First-principles data

Mg5Sn3Se8 [R-3m] was studied in r2SCAN, where its lowest optical phonon at the zone centre (negative if imaginary) equals 54.85 cm⁻¹.